Task: estimate the DFT (PBEsol) result for Sr5PtBi3 [P63/mcm, No. 193] (compare: mixture).
Answer: volume calculated with the PBEsol functional 33.67 A^3/atom, E_f (PBEsol) -0.878 eV atom⁻¹ and largest magnetic moment on any atom in GGA-PBEsol 0.00 μ_B